Calculated properties

V on Zn's site in Zn2Ge2As3P in C2 was studied in r2SCAN with HSE06 band edges, where its zero phonon line (hole capture at charge 0) equals 0.74 eV, its relaxation energy (hole capture at charge 0) equals 0.15 eV, its mean phonon energy (hole capture at charge 0) equals 23 meV, its lower bound on the Huang Rhys factor (hole capture at charge 0) equals 6.4, its classical barrier to nonradiative capture (hole capture at charge 0) equals 0.58 eV and its emission peak if radiative (hole capture at charge 0) equals 0.59 eV. Y2MgZrO6 in P21/c (at 300 K) was studied in DFT-r2SCAN, where its lattice thermal conductivity (a) equals 3.4 W/(m K), its lattice thermal conductivity (b) equals 3.4 W/(m K) and its lattice thermal conductivity (c) equals 3.1 W/(m K). ZnNiPdF$_6$ in P$\bar{3}$1c, trigonal was studied in r2SCAN+U shifted to the HSE06 gap, where its refractive index at long wavelengths equals 1.63, its electronic permittivity equals 2.64, its refractive index at 589 nm equals 1.65, its birefringence at long wavelengths equals 0.015, its birefringence at 589 nm equals 0.015 and its Abbe number equals 36. Within r2SCAN+rVV10, F-43m ZnTe(110) on Pnma GdAlO3(001) is found to have a work of separation of 0.72 J/m², a shortest distance across of 1.96 Å and an interface dipole of 0.45 eV. glassy 33.3Ga$_2$O$_3$–66.7ZnO (mol%) was studied in r2SCAN+rVV10 (remark: a learned potential made the glass), where its density equals 5.32 g/cm³. Cu$_3$TaTe$_2$S$_2$ in Cmm2, orthorhombic was studied in DFT-HSE06, where its volume equals 24 Å³/atom. CsSrCaO$_6$Br in R3, rhombohedral was studied in SevenNet-l3i5 (machine-learned potential), where its lowest optical phonon at the zone centre (negative if imaginary) equals 61.75 cm⁻¹. Within DFT-PBEsol, Ir$_3$Au$_2$ in R$\bar{3}$m, rhombohedral is found to have a calculated band gap of 0.0 eV. Within r2SCAN+rVV10, Ag$_2$MgP$_2$S$_6$ in C2/c, monoclinic (at T = 300 K) is found to have a median speed (heat carriers along the best direction) of 1.8 km/s and a median lifetime (heat carriers along the best direction) of 12 ps. Within DFT-PBEsol, NiGe in Pmmn (remark: without LO-TO splitting) is found to have a highest zone-center phonon of 277 cm-1. Within r2SCAN+rVV10 with HSE06 band edges, a S vacancy in SiS$_2$ in P2$_1$/c, monoclinic (Wyck. 4e, frac. coords [0.25, 0.14, 0.49]) is found to have a transition level above valence band (+2/0) of 0.78 eV, a transition level below conduction band (+2/0) of 3.30 eV, a transition level above valence band (0/-1) of 3.57 eV and a transition level below conduction band (0/-1) of 0.52 eV. Within DFT-r2SCAN, Mn2Fe4GeSi in R-3m is found to have a plasma frequency of 2.59 eV, a rms Fermi velocity of 2.38 ×10⁵ m/s, a resistivity times mean free path of 19.2 ×10⁻¹⁶ Ω m², a lowest plasma frequency of 2.16 eV, a highest plasma frequency of 2.78 eV and a resistivity times mean free path along best axis of 17.1 ×10⁻¹⁶ Ω m². Within DFT-r2SCAN, Sc2Co3Ga5 in Ibam is found to have an electrons per atom (filled shells, Ga 4p) of 2.4 and a band centre from the Fermi level (filled shells, Ga 4p) of -3.43 eV. Ba3Ga10GeO20 in C2/m was studied in DFT-r2SCAN, where its bulk modulus equals 122 GPa. Within r2SCAN+U, Mn$_2$Cr$_3$O$_{12}$ in P2$_1$/c, monoclinic is found to have an energy above hull of 35 meV/atom and a density of 3.22 g/cm³. ordered Sn$_{0.5}$Ge$_{0.5}$O$_2$ in I$\bar{4}$m2, tetragonal (+2% (001) biaxial strain, out-of-plane dimension fixed) was studied in DFT-r2SCAN, where its energy relative to the unstrained cell equals 10.66 meV/atom and its mean in-plane stress, positive in tension equals 7.251 GPa. Hole-type charge carriers in BaSrZn$_2$F$_8$ in I$\bar{4}$, tetragonal was studied in r2SCAN with spin–orbit coupling (remark: The holes are so heavy that they may hop rather than move in bands, which the calculation assumes), where its Seebeck coefficient at 900 K (doping 1e+18 per cm³) equals 790 μV/K, its Seebeck coefficient at 900 K (doping 1e+19 per cm³) equals 592 μV/K, its Seebeck coefficient at 900 K (doping 1e+20 per cm³) equals 393 μV/K and its Seebeck coefficient at 900 K (doping 1e+21 per cm³) equals 195 μV/K. Within PBEsol+SOC, Hf$_2$Zr$_3$TiN$_6$ in P$\bar{6}$2m, hexagonal is found to have a density of states within about 0.4 eV of the Fermi level of 0.308 states/eV per atom. Within r2SCANh, In7Ga24VN32 in P-43m (remark: the magnetic order is undecided) is found to have a magnetic moment of 0.0 μB/atom. Al$_3$PBiSb in P3m1, trigonal was studied in PET-OMAD-S (machine-learned potential), where its elastic constant C44 equals 24.05 GPa, its Poisson's ratio (Hill average) equals 0.298, its longitudinal speed of sound in a polycrystal equals 4.409 km/s, its transverse speed of sound in a polycrystal equals 2.366 km/s and its elastic Debye temperature equals 262.9 K. A neutral Cu self-interstitial in CuSO$_3$ in C2/m, monoclinic (periodic cell with 30 atoms) was studied in rVV10, where its largest shift of a host atom equals 0.226 Å. Mg6RhGa12 in R-3 was studied in DFT-r2SCAN, where its unscreened plasma energy of free electrons equals 4.43 eV, its least unscreened plasma energy over polarisations equals 4.38 eV, its lowest plasmon equals 13.83 eV, its plasmonic quality −ε1/ε2 at 633 nm equals 0.80, its sunlight absorbed by an opaque piece equals 21 % and its daylight through a 10 nm film equals 13 %. Ge/Si0.65625Ge0.25Sn0.09375 on Ge(001) was studied in HSE06 with spin–orbit coupling, where its hole barrier from the first layer into the second equals 0.318 eV, its calculated first layer's gap equals 0.716 eV and its calculated second layer's gap equals 0.665 eV. Within DFT-r2SCAN, Y$_2$GeSi$_2$ in Immm, orthorhombic is found to have a shear modulus of 55.7 GPa, a Young's modulus of 136 GPa, a Poisson ratio of 0.22, a density of 4.91 g/cm³, a hydrostatic bulk modulus of 80.6 GPa and a universal anisotropy index of 0.28.